Computed values

With r2SCAN+rVV10, we obtain for a (001) slab of Sn2KCl5 (I4/mcm) (terminated by a half-occupied layer of Sn2Cl over 2 Cl) a surface energy of 0.3 J/m². Calculations on a (211) slab of Cr8Fe3MgO16 (P-4m2) with r2SCAN meta-GGA (remark: may be polar) yield a surface energy of 1.7 J/m². Calculations on the (101) surface of Au2In (I4/mcm) (9.1 Å film) with r2SCAN+D3(BJ)-ATM yield a surface energy of 0.9 J/m². With r2SCAN+rVV10, we obtain for a (01-11) slab of Al2NbTi3 (P-3m1) a surface energy of 2.5 J/m². Calculations on a (321) slab of Os7Sc4Ge6 (Im-3m) with r2SCAN meta-GGA yield a surface energy of 1.9 J/m². Calculations on a (101) slab of Zr3PbO7 (P21/m) (terminated by O over PbZr) with r2SCAN meta-GGA yield a surface energy of 0.9 J/m². With r2SCAN meta-GGA, we obtain for a (22-1) slab of Ta3LiO8 (C2/c) (terminated by O over O, 2 O, O, O and LiTa3) a surface energy of 1.0 J/m². Calculations on a (1-11) slab of rhodonite (manganese(II) metasilicate) with r2SCAN+U yield a surface energy of 0.8 J/m². With r2SCAN meta-GGA, we obtain for a (10-11) slab of InSr2Ge3 (P3m1) a surface energy of 0.6 J/m². Calculations on the (100) surface of Cu6TaNbSe8 (F-43m) with r2SCAN meta-GGA (remark: may be polar) yield a surface energy of 0.6 J/m². Calculations on a (111) slab of α-trimagnesium dinitride (terminated by 3 Mg over 3 Mg and 6 Mg) with r2SCAN meta-GGA yield a surface energy of 1.2 J/m². With r2SCAN meta-GGA, we obtain for a (221) slab of AlLaBaGeO6 (F-43m) a surface energy of 1.5 J/m². Calculations on the (010) surface of Au4Ga (Cmmm) (ending in 2 Au over Ga) with r2SCAN meta-GGA yield a surface energy of 0.6 J/m². With r2SCAN meta-GGA, we obtain for the (021) surface of YSc4O (Cmcm) (ending in Y over Sc) a surface energy of 1.1 J/m². Calculations on a (101) slab of Ir4Sc2Mg2B (I4/mmm) (14.0 Å film) with SevenNet-0 (machine-learned potential) yield a surface energy of 1.4 J/m². Calculations on a (101) slab of SnRh2LaGe (P4/nmm) (terminated by La over RhSn) with r2SCAN meta-GGA yield a surface energy of 1.1 J/m².